According to PET-MAD-S 1.6 (machine-learned potential), B2 MgAg [#221] has a unit-cell volume (2 atoms) of 35.94 Å³ and a volume per atom of 17.97 Å³.
According to DFT-r2SCAN, hexagonal Ta4SnC2As [#187] has a volume of the unit cell (Z = 1) of 119.7 Å³ and a volume per atom of 14.96 Å³.
According to MACE-MPA-0 (machine-learned potential), rhombohedral Hf3Zr2N5 [#166] has a volume of the unit cell (hexagonal axes) of 356.8 Å³, a number of formula units Z of 3 and a volume per atom of 11.89 Å³.
At the DFT-PBEsol level, orthorhombic In2Ga3AsSb4 [#44] shows a unit-cell volume (20 atoms) of 592.8 Å³ and a volume per atom of 29.64 Å³.
According to SevenNet-0 (machine-learned potential), cubic NaReF6 [#225] has a cell volume V of 616.6 Å³, a number of formula units Z of 4 and a volume per atom of 19.27 Å³.
According to DFT (LDA), CdZn4Te5 [I-4m2] has a cell volume of 564.5 Å³ and a number of atoms in the cell of 20.
At the PET-MAD-S 1.6 (machine-learned potential) level, cubic perovskite LaAlO3 shows a unit cell volume (5 atoms) of 53.87 Å³ and a volume per atom of 10.77 Å³.
At the DFT-r2SCAN level, tetragonal K2TeBr4I2 [#139] shows a unit cell volume (Z = 2) of 683.8 Å³.
At the DFT-PBE level, rhombohedral Nb2CN [#166] shows a cell volume (hexagonal axes) of 133.6 Å³ and a number of formula units Z of 3.
According to DFT-r2SCAN, cubic CaLaRu2O6 [#225] has a cell volume V (Z = 4) of 484.4 Å³.
At the r2SCAN+rVV10 level, CsNaPtP2 [Cmcm] shows a unit cell volume (20 atoms) of 497.8 Å³.
At the r2SCAN+rVV10 level, GaBN2 [C2/m] shows a unit cell volume of 178.4 Å³ and a number of formula units Z of 4.